Simulation summary

GGA-PBEsol run on ZrIr3Ge2Si2 (space group Pm) finished: unit cell volume = 130.6 Å³, number of atoms in the cell = 8, volume per atom = 16.32 Å³
PBEsol+D3(BJ) run on antiperovskite Na3OCl finished: unit cell volume (Z = 1) = 85.79 Å³
r2SCAN+U run on SrFe2Si2O8 (space group P1) finished: unit cell volume (13 atoms) = 176.4 Å³
MS-PBEl run on AgGaSTe (space group I212121) finished: unit cell volume = 420.1 Å³, number of formula units Z = 4
SevenNet-l3i5 (machine-learned potential) run on HfAu4 (space group I4/mmm) finished: cell volume V = 188.8 Å³, number of atoms in the cell = 10
r2SCAN-L run on NdTe2 (space group P4/nmm) finished: unit cell volume (6 atoms) = 186.7 Å³
r²SCAN run on blossite (Cu2V2O7) finished: unit-cell volume = 1124 Å³, number of atoms in the cell = 88, volume per atom = 12.77 Å³
GGA-PBE run on TlBr (space group R-3) finished: unit cell volume (hexagonal axes) = 1644 Å³, number of formula units Z = 18, volume per atom = 45.67 Å³
rigid-ion Morse (force field) run on ZrTi3O8 (space group Cm) finished: cell volume (24 atoms) = 292.7 Å³
r2SCAN+rVV10 run on Sr2IrSi (space group R3m) finished: unit cell volume (hexagonal axes, 12 atoms) = 372.1 Å³, volume per atom = 31.01 Å³
r2SCAN+rVV10 run on Mg2Si2As3P (space group C2) finished: volume of the conventional unit cell (16 atoms) = 360.6 Å³
MACE-MPA-0+D3(BJ) (machine-learned potential) run on SnSSe (space group Cc) finished: volume of the unit cell (12 atoms) = 334.0 Å³
PBE+U run on Co5AgF12 (space group Cmmm) finished: volume of the conventional unit cell = 451.1 Å³, number of atoms in the cell = 36, volume per atom = 12.53 Å³
GGA-PBEsol run on NaLi2S9 (space group Imm2) finished: volume of the conventional unit cell (Z = 2) = 474.3 Å³, volume per atom = 19.76 Å³
r²SCAN run on TlInPb2 (space group P4/mmm) finished: volume of the conventional unit cell (Z = 1) = 119.0 Å³
r²SCAN run on Zr3Ti2Si3 (space group P63/mcm) finished: volume of the conventional unit cell (Z = 2) = 280.3 Å³, volume per atom = 17.52 Å³